Calculated properties

At the HSE level, a Ti substitutional on Mg (Ti_Mg) in Al₂MgO₄ glass (remark: this method failed its lab check; a learned potential made the glass; often metastable; the carrier often lies away from the defect) shows a CTL standard deviation across sites, (0/-1), relative to E_VBM of 0.21 eV.